ErTaC2 (R-3m) by r2SCAN meta-GGA -> density 12.03 g/cm³, energy above competing phases -67 meV/atom, states at Fermi level 0.14 per eV per atom
tetragonal HfTiPd2Ge4 (P4mm) by r2SCAN meta-GGA -> density 9.241 g/cm³, mean distance to the nearest neighbour 2.661 Å, lattice constant a 3.837 Å, lattice constant c 8.905 Å, mean distance from the Pd site to its 12 nearest neighbours 2.779 Å
BaLaAlTiO6 (F-43m) by r2SCAN meta-GGA -> density 6.28 g/cm³, cohesive energy 6.59 eV/atom
amorphous Bi56Ta44 oxide by r2SCAN+rVV10 (remark: a learned potential made the glass) -> density 8.31 g/cm³
Nb12RhSn3 (Pmmm) by r2SCAN meta-GGA -> density 8.96 g/cm³, energy above competing phases 12 meV/atom, cohesive energy 5.98 eV/atom, states at Fermi level 0.86 per eV per atom
monoclinic Mn3Cd11 (C2/m) by GGA-PBEsol -> density 8.805 g/cm³, mean distance to the nearest neighbour 2.925 Å, lattice constant a 9.308 Å, lattice constant b 4.287 Å, lattice constant c 13.43 Å, β of the conventional cell 99.36 °
monoclinic CuZrSbO5 (Cc) by r2SCAN+rVV10 -> density 6.43 g/cm³, energy above competing phases 70 meV/atom, cohesive energy 5.55 eV/atom
monoclinic CuCoO2 (C2/m) by r2SCAN+U -> density 6.48 g/cm³, energy above competing phases 47 meV/atom
rhombohedral SrB2O4 (strontium metaborate) (R-3c) by r2SCAN+rVV10 -> density 3.39 g/cm³, energy above competing phases 36 meV/atom, cohesive energy 6.60 eV/atom
orthorhombic Cu2Au9Be (Cmcm) by r2SCAN meta-GGA -> density 16.63 g/cm³, energy above competing phases 38 meV/atom, cohesive energy 3.55 eV/atom, states at Fermi level 0.26 per eV per atom
triclinic Fe3V2P6O24Te (P1) by r2SCAN+U -> density 3.68 g/cm³
orthorhombic CaGa (Cmcm) by r2SCAN meta-GGA -> density 3.54 g/cm³, energy above competing phases -3 meV/atom, cohesive energy 3.00 eV/atom, states at Fermi level 0.44 per eV per atom
non-crystalline Si₀.₅₄B₀.₃₅Zr₀.₁₁OxNy (N/(N+O) = 0.11) by r2SCAN+rVV10 (remark: a learned potential made the glass) -> density 2.564 g/cm³, Young's modulus 65.125 GPa, mean coordination of the cations 3.784, mean bond length 1.633 Å, formation energy -2.653 eV/atom
orthorhombic Hf2GeO6 (Pbcn) by r2SCAN meta-GGA -> density 8.82 g/cm³, energy above competing phases 52 meV/atom, cohesive energy 6.84 eV/atom
rhombohedral MgMnF6 (R-3) by r2SCAN+U -> density 3.43 g/cm³, energy above competing phases -85 meV/atom; vs lab value: density = 3.39 g/cm³ (LiSbF6 type, X-ray density)
half-Heusler TaRhSn by r2SCAN meta-GGA -> density 11.47 g/cm³, energy above competing phases -109 meV/atom, cohesive energy 6.03 eV/atom